Within GGA-PBEsol, cobalt zinc antimonide (CoZnSb) (F4̄3m) is found to have a ρ(300 K) of 12.5 μΩ cm.
the Mg-Pt-Pd compound MgPt₆Pd (Fm3̄m) was studied in GGA-PBEsol, where its ρ(300 K) equals 9.5 μΩ cm.